First-principles data

Zr5HfN6 (P6_3/mcm) by r2SCAN meta-GGA => cell volume V 288.2 Å³, number of atoms in the cell 24, volume per atom 12.01 Å³
MoYO3 (R3c) by r2SCAN+U => unit cell volume (hexagonal axes, 30 atoms) 390.9 Å³
SnGeSi2O8 (Immm) by MACE-MPA-0 (machine-learned potential) => conventional cell volume 229.5 Å³, number of formula units Z 2
WMoSe4 (P-6m2) by rVV10 => conventional cell volume 128.1 Å³, number of atoms in the cell 6